Computed values

1. Nb3Ta [Fm-3m, No. 225]: DFT-PBEsol conventional cell volume 280.8 Å³, number of formula units Z 4, volume per atom 17.55 Å³
2. CaAgGe [P63/mmc]: r2SCAN+SOC conventional cell volume 130.6 Å³, number of atoms in the cell 6
3. CrGe2Ni9 [P4/mmm, No. 123]: DFT-r2SCAN conventional cell volume 131.6 Å³, number of atoms in the cell 12, volume per atom 10.97 Å³
4. CdO3Sn2 [C2/m, No. 12]: DFT-r2SCAN conventional cell volume (Z = 4) 425.6 Å³
5. TmBi2S4Br [P4/mmm]: DFT-HSE06 conventional cell volume 212.0 Å³, number of atoms in the cell 8
6. AgBrCl2Sr [P21/m, No. 11]: r2SCAN+rVV10 conventional cell volume 294.2 Å³, number of atoms in the cell 10
7. double perovskite Ba2MgWO6 [Fm-3m]: DFT-r2SCAN conventional cell volume 533.2 Å³, number of atoms in the cell 40
8. SSeSn [Pbcm, No. 57]: PBEsol+D3(BJ) conventional cell volume 327.0 Å³, number of formula units Z 4, volume per atom 27.25 Å³